First-principles data

r²SCAN+rVV10 with HSE06 band edges predicts that the MoS2(0001) [P63/mmc]/Ar(111) [Fm-3m] interface has a valence band offset ΔE_v (positive if lower in the substrate) of 5.24 eV and a conduction band offset ΔE_c (positive if lower in the substrate) of -3.73 eV.
r²SCAN+rVV10 with HSE06 band edges predicts that the SiO2(100) [P41212]/GaAs(110) [F-43m] interface has a valence band offset ΔE_v (positive if lower in the substrate) of -3.47 eV and a conduction band offset ΔE_c (positive if lower in the substrate) of 2.78 eV.
r²SCAN+rVV10 with HSE06 band edges predicts that the Ga2AsP(001) [P-4m2] [zincblende (100)]/BeTe(100) [F-43m] interface, coincidence cell 2 (remark: not checked against measurements) has a valence band offset ΔE_v (positive if lower in the substrate) of -0.20 eV and a conduction band offset ΔE_c (positive if lower in the substrate) of -0.82 eV.
r²SCAN+rVV10 with HSE06 band edges gives the AlP(110) [F-43m]/AlF3(10-14) [R-3c] interface a valence band offset ΔE_v (positive if lower in the substrate) of 6.20 eV and a conduction band offset ΔE_c (positive if lower in the substrate) of -2.28 eV.